First-principles data

## ReCl$_{5}$ in P2$_{1}$/c, No. 14
r²SCAN+rVV10 results
states at Fermi level with spin-orbit coupling: 0.45 per eV per atom

## InMnAgTe$_{3}$ in Cm, No. 8, (010) facet, InMnAgTe3-terminated, with InMnAgTe3 beneath
r²SCAN+rVV10 results
calculated gap at face: 0.93 eV

## Al$_{2}$Zn$_{3}$ in R$\bar{3}$m, No. 166
DFT (r2SCAN) results
nearest neighbours (Zn–Zn): 2.71 Å
nearest neighbours (Al–Al): 2.78 Å

## Al$_{10}$Zn$_{2}$HgCa$_{3}$Te$_{20}$ in P1, No. 1, neutral missing Al atom, under aluminum-rich conditions
DFT (r2SCAN) results
formation energy: 0.45 eV

## Ge$_{3}$C in R$\bar{3}$m, No. 166, under biaxial strain of +2.4% in the (0001) plane
DFT-PBEsol results
remark: without LO-TO splitting
highest zone-center phonon: 623 cm⁻¹

## CaSc2O4 in Cmcm, Fe on Sc's site, in the growth that favours it most
r²SCAN with HSE06 band edges results
formation energy with Fermi level at valence band top (charge 0): 0.44 eV
formation energy with Fermi level at valence band top (charge -1): 3.44 eV

## V$_{4}$MgO$_{9}$ in P4/n, No. 85
r²SCAN+U results
largest spin moment within a sphere: 0.71 μB
best other order less best altermagnet: -0.1 meV per magnetic atom

## CaY12Co6 in Im-3
DFT (r2SCAN) results
states at the Fermi level per eV per atom of its element (Ca 3d): 0.30
states at the Fermi level per eV per atom of its element (Y 4d): 0.63
states at the Fermi level per eV per atom of its element (Co 3d): 0.46

## CuTaSi in Pnma, No. 62
DFT (r2SCAN) results
states at the Fermi level: 0.092 per eV per atom

## PuNiSrS$_{3}$ in Cmcm, No. 63
DFT (r2SCAN) results
calculated whole band gap of the insulating spin: 1.58 eV

## A15 V3Ga in Pm-3n
DFT (r2SCAN) results
rms displacement along one axis at 0 K (V): 0.042 Å
rms displacement along one axis at 0 K (Ga): 0.038 Å

## IrRhFeSc in F$\bar{4}$3m, No. 216
DFT (r2SCAN) results
magnetisation: 0.91 T
spin polarisation at Fermi level: -40 %